Computed values

Compound  Space group  Theory  Remark  Result
ordered In₂Se₁.₅S₁.₅  #8  r2SCAN+D3(BJ)  -  formation energy per atom -0.74 eV/atom
PbNi(SeO3)2  Cmc21  r2SCAN+U  without LO-TO splitting  highest-frequency Γ mode without LO–TO splitting 818 cm⁻¹
La₂Ir₃Al  #166  r2SCAN  -  elastic stiffness C11 246 GPa; elastic stiffness C12 77.1 GPa; elastic stiffness C13 108 GPa; elastic stiffness C33 263 GPa; elastic stiffness C44 26.7 GPa; elastic stiffness C14 2.8 GPa
Cmcm TiSi2(010) on Ibam Ba2ZnBi2(010)  -  r2SCAN+rVV10  -  d_min (film–substrate) 3.32 Å